Calculated properties

| Compound | Symmetry | Case | Method | Remark | Result |
|---|---|---|---|---|---|
| Sc2NbGaC | P4/mmm | - | HISS | - | lowest ω<sub>opt</sub>(Γ) (< 0 if imaginary) 116.5 1/cm |
| cubic MnCo<sub>2</sub>Sn intermetallic | No. 225 | +3.38% shear deformation between [110] and [001] | HSE | doubtful | lowest ω<sub>opt</sub>(Γ) (< 0 if imaginary) 146.1 1/cm |
| monoclinic LaHS<sub>2</sub> | No. 11 | under uniaxial strain of -1% in the [100] direction | r²SCAN | - | lowest ω<sub>opt</sub>(Γ) (< 0 if imaginary) 70.49 1/cm |
| monoclinic aluminum indium gallium arsenide Al<sub>2</sub>InGa<sub>2</sub>As<sub>5</sub> | No. 8 | (010)-plane biaxial strain: +2.4% | r²SCAN | - | lowest ω<sub>opt</sub>(Γ) (< 0 if imaginary) 57.75 1/cm |
| RbScO2 | P63/mmc | -2% uniaxial strain along [1-100] | PET-OMAD-S (machine-learned potential) | - | lowest ω<sub>opt</sub>(Γ) (< 0 if imaginary) 68.44 1/cm |
| orthorhombic sodium silver chloride Na<sub>2</sub>AgCl<sub>3</sub> | No. 71 | (001)-plane biaxial strain: -1% | GGA-PBEsol | - | lowest ω<sub>opt</sub>(Γ) (< 0 if imaginary) 57.34 1/cm |
| monoclinic sodium gallium arsenide NaGaAs | No. 12 | P = 6 GPa | HSE | - | lowest ω<sub>opt</sub>(Γ) (< 0 if imaginary) 84.01 1/cm |
| RbSnP | R3m | - | HSE | - | lowest ω<sub>opt</sub>(Γ) (< 0 if imaginary) 61.70 1/cm |
| hexagonal Mg<sub>3</sub>BN<sub>3</sub> | - | - | GGA-PBEsol | - | lowest ω<sub>opt</sub>(Γ) (< 0 if imaginary) 49.87 1/cm |
| triclinic CdZnSi<sub>2</sub>SbP<sub>3</sub> | No. 1 | P = 2 GPa | HSE | - | lowest ω<sub>opt</sub>(Γ) (< 0 if imaginary) 69.55 1/cm |
| tetragonal Sr<sub>2</sub>Ag<sub>2</sub>NiO<sub>2</sub>Se<sub>2</sub> | No. 139 | - | GGA-PBEsol | - | lowest ω<sub>opt</sub>(Γ) (< 0 if imaginary) 45.47 1/cm |
| trigonal MoPt<sub>2</sub>Se<sub>4</sub>Te<sub>2</sub> | No. 164 | - | rVV10 | - | lowest ω<sub>opt</sub>(Γ) (< 0 if imaginary) 26.67 1/cm |
| InGa2AsSb2 | P3m1 | -4.5% biaxial strain in the (10-10) plane, other dimensions held | GGA-PBEsol | - | lowest ω<sub>opt</sub>(Γ) (< 0 if imaginary) 21.17 1/cm |
| cubic ZnLaYAl intermetallic | No. 216 | - | GGA-PBEsol | - | lowest ω<sub>opt</sub>(Γ) (< 0 if imaginary) 106.4 1/cm; λ<sub>ep</sub> 0.570; electronic MFP λ<sub>e</sub> (T = 300 K) 3.895 nm |
| tetragonal terbium manganese boride TbMn<sub>2</sub>B<sub>2</sub> | No. 139 | - | MACE-MPA-0 (machine-learned potential) | not the ground state | lowest ω<sub>opt</sub>(Γ) (< 0 if imaginary) 135.7 1/cm |
| tetragonal NiPtCu<sub>8</sub> intermetallic | No. 83 | (001)-plane biaxial strain: +1.6% | GGA-PBEsol | - | lowest ω<sub>opt</sub>(Γ) (< 0 if imaginary) 111.4 1/cm |
| MgAg2SiSe4 | I-42m | - | HSE | - | lowest ω<sub>opt</sub>(Γ) (< 0 if imaginary) 43.34 1/cm |
| hexagonal titanium germanide TiGe | No. 194 | - | AM05 | - | lowest ω<sub>opt</sub>(Γ) (< 0 if imaginary) 155.2 1/cm |
| monoclinic Pb<sub>2</sub>TeSe<sub>6</sub> | No. 12 | - | r²SCAN+rVV10 | - | lowest ω<sub>opt</sub>(Γ) (< 0 if imaginary) -117.6 1/cm |
| monoclinic MgAs<sub>2</sub>O<sub>6</sub> | No. 12 | - | r²SCAN | - | lowest ω<sub>opt</sub>(Γ) (< 0 if imaginary) 87.35 1/cm; average ε<sub>∞</sub> 3.183; directionally averaged long-wavelength refractive index 1.784 |
| tetragonal barium magnesium silver silicide BaMg<sub>2</sub>AgSi | No. 107 | - | GGA-PBEsol | - | lowest ω<sub>opt</sub>(Γ) (< 0 if imaginary) 92.74 1/cm |
| tetragonal CaTi<sub>2</sub>Ir<sub>2</sub> intermetallic | No. 139 | P = 2.5 GPa | GGA-PBEsol | - | lowest ω<sub>opt</sub>(Γ) (< 0 if imaginary) 111.0 1/cm |
| rhombohedral RbCO<sub>3</sub> | No. 167 | (11-20)-plane biaxial strain: -2.4% | GGA-PBEsol | - | lowest ω<sub>opt</sub>(Γ) (< 0 if imaginary) 27.93 1/cm |
| NaTlS | P3m1 | - | GGA-PBEsol | - | lowest ω<sub>opt</sub>(Γ) (< 0 if imaginary) 104.5 1/cm; average ε<sub>∞</sub> 6.709; isotropic average of the lattice thermal conductivity tensor at 300 K 1.164 W/m·K; κ<sub>ph</sub>(300 K) perpendicular to the c axis 1.341 W/m·K; κ<sub>L</sub> along the c axis at 300 K 0.811 W/m·K; average lattice thermal conductivity of the isotopically pure crystal at 300 K 1.165 W/m·K |
| hexagonal rubidium potassium lithium phosphide RbKLiP | No. 186 | - | PET-OMat-S (machine-learned potential) | - | lowest ω<sub>opt</sub>(Γ) (< 0 if imaginary) 27.79 1/cm |
| monoclinic Zn<sub>2</sub>GaAl intermetallic | No. 12 | - | LDA | - | lowest ω<sub>opt</sub>(Γ) (< 0 if imaginary) 61.57 1/cm |
| tetragonal Mg<sub>5</sub>SeTe<sub>4</sub> | No. 119 | under biaxial strain of -3% in the (001) plane, other dimensions fixed | GGA-PBEsol | - | lowest ω<sub>opt</sub>(Γ) (< 0 if imaginary) 31.17 1/cm; average ε<sub>∞</sub> 5.516; directionally averaged long-wavelength refractive index 2.349; double refraction (n<sub>e</sub> − n<sub>o</sub>) 0.008 |
| tetragonal cadmium mercury selenide CdHgSe<sub>2</sub> | No. 123 | - | PBEsol+D3(BJ) | - | lowest ω<sub>opt</sub>(Γ) (< 0 if imaginary) 38.53 1/cm |
| Ti6Ga2C | P4/mmm | - | HSE | - | lowest ω<sub>opt</sub>(Γ) (< 0 if imaginary) 141.5 1/cm |
| tetragonal LuScAs<sub>2</sub>O<sub>8</sub> | No. 119 | +1.5% shear deformation between [001] and [100] | r²SCAN | - | lowest ω<sub>opt</sub>(Γ) (< 0 if imaginary) 91.53 1/cm; average ε<sub>∞</sub> 3.643; directionally averaged long-wavelength refractive index 1.909 |
| tetragonal Ga<sub>2</sub>AlNAs<sub>2</sub> | No. 119 | P = 2.5 GPa | SOGGA11 | - | lowest ω<sub>opt</sub>(Γ) (< 0 if imaginary) 44.49 1/cm |
| tetragonal calcium gold zinc silicide CaAuZn<sub>2</sub>Si | No. 107 | under uniaxial strain of -3.6% in the [100] direction | HISS | - | lowest ω<sub>opt</sub>(Γ) (< 0 if imaginary) 96.16 1/cm |